First-principles data

formula	symmetry	theory	result
NbRhPtCu	#119	r²SCAN	Drude plasma frequency 5.19 eV; Fermi-surface rms average of v_F 6.03 ×10⁵ m/s; product of resistivity and mean free path 11.3 ×10⁻¹⁶ Ω m²; ω_p,min 4.65 eV; largest principal plasma frequency 6.12 eV; figure of merit ρλ along the optimal transport axis 8.05 ×10⁻¹⁶ Ω m²
Ba2Rh2Zn	#71	r²SCAN	Drude plasma frequency 3.53 eV; Fermi-surface rms average of v_F 5.64 ×10⁵ m/s; product of resistivity and mean free path 23.5 ×10⁻¹⁶ Ω m²; ω_p,min 3.07 eV; largest principal plasma frequency 4.03 eV; figure of merit ρλ along the optimal transport axis 18.8 ×10⁻¹⁶ Ω m²
CoIrPt2	#160	r²SCAN	Drude plasma frequency 6.16 eV; Fermi-surface rms average of v_F 4.05 ×10⁵ m/s; product of resistivity and mean free path 6.34 ×10⁻¹⁶ Ω m²; ω_p,min 2.80 eV; largest principal plasma frequency 7.28 eV; figure of merit ρλ along the optimal transport axis 4.65 ×10⁻¹⁶ Ω m²
MgAgAu4	#12	r²SCAN	Drude plasma frequency 7.33 eV; Fermi-surface rms average of v_F 11.7 ×10⁵ m/s; product of resistivity and mean free path 11.1 ×10⁻¹⁶ Ω m²; ω_p,min 7.31 eV; largest principal plasma frequency 7.37 eV; figure of merit ρλ along the optimal transport axis 10.7 ×10⁻¹⁶ Ω m²
Pt8Cu3B2	#12	r²SCAN	Drude plasma frequency 4.83 eV; Fermi-surface rms average of v_F 5.58 ×10⁵ m/s; product of resistivity and mean free path 12.5 ×10⁻¹⁶ Ω m²; ω_p,min 4.09 eV; largest principal plasma frequency 5.27 eV; figure of merit ρλ along the optimal transport axis 10.5 ×10⁻¹⁶ Ω m²
Ca2Mg3Si4	#12	r²SCAN	Drude plasma frequency 2.24 eV; Fermi-surface rms average of v_F 3.83 ×10⁵ m/s; product of resistivity and mean free path 41.3 ×10⁻¹⁶ Ω m²; ω_p,min 1.20 eV; largest principal plasma frequency 2.73 eV; figure of merit ρλ along the optimal transport axis 30.2 ×10⁻¹⁶ Ω m²
Ba2YSnO6	#225	r²SCAN	Drude plasma frequency 1.66 eV; Fermi-surface rms average of v_F 1.68 ×10⁵ m/s; product of resistivity and mean free path 33.2 ×10⁻¹⁶ Ω m²; transport spin polarisation -100 %
As2Se	P-3m1	r2SCAN+rVV10	Drude plasma frequency 1.16 eV; Fermi-surface rms average of v_F 4.18 ×10⁵ m/s; product of resistivity and mean free path 162 ×10⁻¹⁶ Ω m²; ω_p,min 1.05 eV; largest principal plasma frequency 1.20 eV; figure of merit ρλ along the optimal transport axis 156 ×10⁻¹⁶ Ω m²
Hf2TiNi2Pd2As4	Pm	r²SCAN	Drude plasma frequency 1.14 eV; Fermi-surface rms average of v_F 2.48 ×10⁵ m/s; product of resistivity and mean free path 102 ×10⁻¹⁶ Ω m²; ω_p,min 1.02 eV; largest principal plasma frequency 1.28 eV; figure of merit ρλ along the optimal transport axis 83.3 ×10⁻¹⁶ Ω m²
Mg3Hf2Zr2	#65	r²SCAN	Drude plasma frequency 3.46 eV; Fermi-surface rms average of v_F 5.25 ×10⁵ m/s; product of resistivity and mean free path 24.8 ×10⁻¹⁶ Ω m²; ω_p,min 2.18 eV; largest principal plasma frequency 4.10 eV; figure of merit ρλ along the optimal transport axis 17.7 ×10⁻¹⁶ Ω m²
Mg2CoGe2	#12	r²SCAN	Drude plasma frequency 3.08 eV; Fermi-surface rms average of v_F 4.12 ×10⁵ m/s; product of resistivity and mean free path 23.3 ×10⁻¹⁶ Ω m²; ω_p,min 2.33 eV; largest principal plasma frequency 3.78 eV; figure of merit ρλ along the optimal transport axis 16.5 ×10⁻¹⁶ Ω m²
SrMgPt2Ga	#119	r²SCAN	Drude plasma frequency 5.20 eV; Fermi-surface rms average of v_F 7.30 ×10⁵ m/s; product of resistivity and mean free path 14.1 ×10⁻¹⁶ Ω m²; ω_p,min 5.13 eV; largest principal plasma frequency 5.34 eV; figure of merit ρλ along the optimal transport axis 13.6 ×10⁻¹⁶ Ω m²